Within r²SCAN, KTcAuH₉ (Imm2, No. 44) is found to have a Bader charge of H of -0.20 e.